formula & symmetry & theory & result \\
\hline
BaSrHfSnO$_6$ & No. 216 & an optimally tuned hybrid (PBE-based, with a spin-orbit correction) & min. direct gap minus E$_g$ (optimally tuned hybrid DFT) 0.00 eV \\
Li$_3$ScO$_3$ & No. 148 & an optimally tuned hybrid (PBE-based) & min. direct gap minus E$_g$ (optimally tuned hybrid DFT) 0.26 eV; short-range HFX fraction α$_{SR}$ (tuned) 30.3 %; Wannier function spread (tuning orbital) 0.99 Å² \\
Al$_2$RhTa$_3$O$_6$F$_{12}$ & No. 147 & an optimally tuned hybrid (PBE-based, with a spin-orbit correction) & min. direct gap minus E$_g$ (optimally tuned hybrid DFT) 0.00 eV \\
cubic CaZrF6 & Fm-3m & an optimally tuned hybrid (PBE-based, with a spin-orbit correction) & min. direct gap minus E$_g$ (optimally tuned hybrid DFT) 0.00 eV \\